First-principles data

Formula	Space group	Theory	Result
double perovskite cesium sodium bismuth chloride	-	DFT (PBEsol)	volume of the conventional unit cell 1264 Å³; number of formula units Z 4; volume per atom 31.60 Å³
calcium platinum phosphide (Ca₂Pt₈P)	Amm2	r2SCAN meta-GGA	volume of the conventional unit cell (22 atoms) 395.8 Å³
hafnium tantalum nitride (HfTaN₂)	P4/mmm	DFT (PBEsol)	volume of the conventional unit cell 43.51 Å³; number of formula units Z 1
NbFe2B4	Immm	DFT (PBEsol)	volume of the conventional unit cell (14 atoms) 117.3 Å³
KAg(NO₃)₄	P2₁/c	r2SCAN meta-GGA	volume of the conventional unit cell 518.0 Å³; number of atoms in the cell 36
Sn₂Ge₅Si	P3m1	GFN1-xTB (tight binding)	volume of the conventional unit cell (8 atoms) 207.6 Å³; volume per atom 25.95 Å³
Al₃PAs₂	C2	DFT (PBEsol)	volume of the conventional unit cell (Z = 4) 528.2 Å³
CoCu4In3	P3m1	MACE-MPA-0 (machine-learned potential)	volume of the conventional unit cell 136.6 Å³; number of atoms in the cell 8
cesium potassium copper fluoride (Cs₃KCu₂F₉)	P3̄m1	r2SCAN meta-GGA	volume of the conventional unit cell (15 atoms) 249.4 Å³; volume per atom 16.63 Å³
Ga2PAs	P3m1	CHGNet 0.3.0 (machine-learned potential)	volume of the conventional unit cell 265.0 Å³; number of formula units Z 3
molybdenum manganese nitride (Mo₃MnN₄)	P2/m	SevenNet-0 (machine-learned potential)	volume of the conventional unit cell (8 atoms) 79.41 Å³; volume per atom 9.927 Å³
Pb2SnSe3	P-3m1	DFT-LDA	volume of the conventional unit cell (6 atoms) 160.8 Å³